DFT results

* (010) triclinic Al<sub>2</sub>Mn<sub>3</sub>Si<sub>3</sub> surface (P-1, #2), Si termination above MnAl<sub>2</sub>: DFT-r2SCAN sphere-integrated magnetisation of the outermost manganese atoms 2.25 Bohr magnetons
* (010) monoclinic CuCa<sub>2</sub>F<sub>8</sub> surface (C2/m, #12), 2 F termination above Ca<sub>2</sub>CuF<sub>4</sub>: DFT-r2SCAN sphere-integrated magnetisation of the outermost copper atoms 0.56 Bohr magnetons
* (001) orthorhombic AlGd surface (Cmcm, #63), a half-occupied layer of Al termination above Gd<sub>2</sub>Al: DFT-r2SCAN sphere-integrated magnetisation of the outermost gadolinium atoms 7.32 Bohr magnetons
* tetragonal U-Fe-Ga compound UFeGa5(001) slab (P4/mmm), half a plane of Fe termination above 2 Ga: DFT-r2SCAN sphere-integrated magnetisation of the outermost iron atoms 2.65 Bohr magnetons, sphere-integrated magnetisation of the outermost uranium atoms 2.21 Bohr magnetons
* (010) orthorhombic Co<sub>2</sub>Sc<sub>3</sub>Si<sub>3</sub> surface (Cmcm, #63), 2 Sc termination above 2 Si: DFT-r2SCAN sphere-integrated magnetisation of the outermost cobalt atoms 0.87 Bohr magnetons
* (010) triclinic MnCs<sub>4</sub>As<sub>2</sub>S<sub>8</sub> surface (P-1, #2), Cs termination above 2 S: r²SCAN+rVV10 sphere-integrated magnetisation of the outermost manganese atoms 4.37 Bohr magnetons
* (001) β-YF3-type YbF<sub>3</sub> surface, 2 F termination above F: DFT-r2SCAN sphere-integrated magnetisation of the outermost ytterbium atoms 0.96 Bohr magnetons
* (001) monoclinic WNiDyNaO<sub>6</sub> surface (P2<sub>1</sub>, #4), a half-occupied layer of Na<sub>2</sub>O<sub>2</sub> termination above 2 O: r²SCAN+U (remark: 4f moments left out) sphere-integrated magnetisation of the outermost nickel atoms 1.64 Bohr magnetons